{"formula": "Ba3Br2F4", "sg": "I4/mmm", "xc": "r2SCAN with spin–orbit coupling", "depth of the split-off band below the valence-band maximum [eV]": 0.51, "energy separation of the spin-split valence bands [meV]": 0.00, "valence-band spin-splitting strength αv [eV Å]": 0.00, "conduction band spin-splitting energy [meV]": 0.00, "conduction-band spin-splitting coefficient α [eV Å]": 0.00}
{"formula": "TiRhAs", "sg": "F-43m", "xc": "r2SCAN with spin–orbit coupling", "depth of the split-off band below the valence-band maximum [eV]": 0.14, "energy separation of the spin-split valence bands [meV]": 0.00, "conduction band spin-splitting energy [meV]": 0.00}
{"formula": "AgCu3Ta4O12", "sg": "Im-3", "xc": "r2SCAN with spin–orbit coupling", "depth of the split-off band below the valence-band maximum [eV]": 0.034, "energy separation of the spin-split valence bands [meV]": 0.00, "valence-band spin-splitting strength αv [eV Å]": 0.00, "conduction band spin-splitting energy [meV]": 0.00, "conduction-band spin-splitting coefficient α [eV Å]": 0.00}
{"formula": "Al2SbAs", "sg": "I-42d", "xc": "r2SCAN with spin–orbit coupling", "depth of the split-off band below the valence-band maximum [eV]": 0.48, "energy separation of the spin-split valence bands [meV]": 0.00, "valence-band spin-splitting strength αv [eV Å]": 0.06, "conduction band spin-splitting energy [meV]": 0.00}
{"formula": "Zn3InAlSe6", "sg": "R3", "xc": "r2SCAN with spin–orbit coupling", "depth of the split-off band below the valence-band maximum [eV]": 0.35, "energy separation of the spin-split valence bands [meV]": 21, "valence-band spin-splitting strength αv [eV Å]": 0.30, "conduction band spin-splitting energy [meV]": 0.00}
{"formula": "Cs2TlIrF6", "sg": "Fm-3m", "xc": "r2SCAN with spin–orbit coupling", "depth of the split-off band below the valence-band maximum [eV]": 0.74, "energy separation of the spin-split valence bands [meV]": 0.00, "valence-band spin-splitting strength αv [eV Å]": 0.00, "conduction band spin-splitting energy [meV]": 0.00, "conduction-band spin-splitting coefficient α [eV Å]": 0.00}
{"formula": "zinc blende beryllium sulphide", "sg": "F-43m", "xc": "r2SCAN with spin–orbit coupling", "depth of the split-off band below the valence-band maximum [eV]": 0.093, "energy separation of the spin-split valence bands [meV]": 0.00, "conduction band spin-splitting energy [meV]": 0.00}
{"formula": "Al6Ge5", "sg": "R-3c", "xc": "r2SCAN with spin–orbit coupling", "depth of the split-off band below the valence-band maximum [eV]": 0.14, "energy separation of the spin-split valence bands [meV]": 0.00, "valence-band spin-splitting strength αv [eV Å]": 0.00, "conduction band spin-splitting energy [meV]": 0.00, "conduction-band spin-splitting coefficient α [eV Å]": 0.00}
{"formula": "Fr2ICl", "sg": "R-3m", "xc": "r2SCAN with spin–orbit coupling", "depth of the split-off band below the valence-band maximum [eV]": 0.95, "energy separation of the spin-split valence bands [meV]": 0.00, "valence-band spin-splitting strength αv [eV Å]": 0.00, "conduction band spin-splitting energy [meV]": 0.00, "conduction-band spin-splitting coefficient α [eV Å]": 0.00}